First-principles data

| Crystal | System | Theory | Remark | Result |
|---|---|---|---|---|
| non-crystalline In<sub>2</sub>O<sub>3</sub> | selenium on the indium site (Se<sub>In</sub>) | HSE06 | this method failed its lab check; a learned potential made the glass; often metastable | SD of the (+1/0) level above E<sub>V</sub> over sites 0.06 eV |
| non-crystalline Nb<sub>2</sub>O<sub>5</sub> | fluorine interstitial defect (F<sub>i</sub>) | HSE06 | this method failed its lab check; a learned potential made the glass | SD of the (0/-1) level above E<sub>V</sub> over sites 0.20 eV |